Simulation summary

Task: estimate the r2SCAN result for tetragonal CeCr4Al8 (space group No. 139) (remark: metallic, and in good metals electrons carry most of the heat).
Answer: bulk over shear modulus 1.07, longitudinal sound speed 6.81 km/s, transverse sound speed 4.39 km/s, mean sound speed 4.82 km/s, Debye temperature 563 K and minimum lattice thermal conductivity 1.3 W/(m K)